Computed values

Au$_{4}$CrTa$_{7}$ (I4mm) by PBEsol -> mean density of states in a window of roughly ±0.4 eV centred on E$_{F}$ 0.621 states/eV per atom
AlFe$_{2}$ (C2/m) by r2SCAN+SOC -> spin part of the magnetisation 1.57 T